Computed values

In<sub>2</sub>LaKI<sub>5</sub>Cl (P1, #1) by DFT (r2SCAN) -> min. optical phonon freq. at Γ (imag. as negative) 27.47 1/cm
FrUI6 (C2) by r²SCAN+U shifted to the HSE06 gap -> theoretical onset–gap separation (E<sub>onset</sub> − E<sub>gap</sub>) 0.05 eV, photon energy hν at the 10 per micron onset of direct absorption 2.03 eV, direct absorption coefficient at 589 nm 12 per μm, theoretical maximum power conversion efficiency of a 0.5 μm thick solar cell from direct absorption 26.4 %
TaW3Pt2 (Cmmm) by DFT (PBEsol) -> θ<sub>D</sub> from the mean sound velocity 266.0 K
Ni<sub>3</sub>GeTe<sub>2</sub> (P6<sub>3</sub>/mmc, #194) by hybrid DFT (HSE06) (remark: doubtful: it includes the strain energy of another functional's geometry) -> formation enthalpy -0.32 eV/atom
amorphous Al33Si31Hf24Mg12 oxide by r²SCAN+rVV10 (remark: a learned potential made the glass; this method failed its lab check; its conductivities tend to be low) -> 100 K thermal conductivity by the Allen-Feldman (AF) method 0.381 W m⁻¹ K⁻¹, 150 K thermal conductivity by the Allen-Feldman (AF) method 0.556 W m⁻¹ K⁻¹, 200 K thermal conductivity by the Allen-Feldman (AF) method 0.687 W m⁻¹ K⁻¹, 250 K thermal conductivity by the Allen-Feldman (AF) method 0.782 W m⁻¹ K⁻¹, 400 K thermal conductivity by the Allen-Feldman (AF) method 0.945 W m⁻¹ K⁻¹, 500 K thermal conductivity by the Allen-Feldman (AF) method 1.00 W m⁻¹ K⁻¹
NiAs-type SnCu(0001) surface, a half-occupied layer of Cu termination above Sn by DFT (r2SCAN) -> vacuum work function 4.34 eV
MnBaN<sub>2</sub> (Cmce, #64) by DFT (r2SCAN) -> theoretical density 5.69 g/cc
CeTl<sub>4</sub>S<sub>4</sub> (C2/m, #12) by r²SCAN+rVV10 -> b-axis electron effective mass 15 mₑ